DFT results

| Compound | Space group | Functional | Result |
|---|---|---|---|
| Bi2Zr9N6 | P-62m | DFT (r2SCAN) | volume of the conventional unit cell (Z = 1) 277.3 Å³ |
| RaCaSe2 | R-3m | r²SCAN+SOC | conventional cell volume (hexagonal axes, Z = 3) 391.3 Å³ |
| monoclinic Bi$_{3}$Pd$_{3}$Y | No. 8 | r²SCAN+rVV10 | volume of the unit cell 3304 Å³; number of formula units Z 20 |
| four-layer hexagonal BaO$_{3}$Ru | - | DFT-PBEsol | unit-cell volume 263.3 Å³; number of atoms in the cell 20 |
| tetragonal CdF$_{2}$ | No. 136 | DFT (r2SCAN) | unit cell volume (6 atoms) 91.56 Å³ |
| orthorhombic Cl$_{3}$CsSn | No. 62 | hybrid DFT (HSE06) | unit cell volume (Z = 4) 696.2 Å³ |
| trigonal BaCd$_{2}$N$_{2}$ | No. 164 | DFT-PBEsol | unit-cell volume 87.45 Å³; number of formula units Z 1 |
| trigonal CoNiSn$_{2}$ | No. 164 | DFT-PBEsol | unit cell volume (4 atoms) 66.39 Å³ |